First-principles data

r²SCAN+U predicts that NiMgAgCl6 in C2/c has an E_above_hull of 59 meV/atom, a D(E_F) of 0.08 per eV per atom, a Sommerfeld parameter γ from the bare DOS at E_F of 1.71 mJ/(mol K²) and a density ρ of 3.46 g/cc.